First-principles data

| compound | symmetry | case | functional | remark | result |
|---|---|---|---|---|---|
| monoclinic Cd2P6O17 | P2_1/c | missing O atom, 2a site (0, 0, 0), most favorable growth conditions for the defect | r2SCAN with HSE06 band edges | further charges may be stable; By its imaginary polar vibration the perfect crystal would distort at 0 K, and these numbers are for the undistorted form | formation energy at the VBM for charge state +2 -4.59 eV; formation energy at the VBM for charge state 0 0.91 eV |
| tetragonal NiRh4Pt3 intermetallic | I4/mmm | - | r2SCAN + spin-orbit coupling | - | Ni orbital moment for magnetization along the a axis 0.046 μB; Rh orbital moment for magnetization along the a axis 0.040 μB |
| tetragonal V2Ru3 intermetallic | I4/mmm | - | DFT (r2SCAN) | - | average V Bader charge 1.18 e; average Ru Bader charge -0.79 e |
| Ti3NiAl3Si2 | P-62m | - | DFT (r2SCAN) | metallic, and in good metals electrons carry most of the heat | B/G 1.77; longitudinal speed of sound 7.60 km/s; transverse wave speed cT 4.31 km/s; mean sound speed 4.79 km/s; TD 585 K; minimum lattice thermal conductivity 1.5 W/m-K |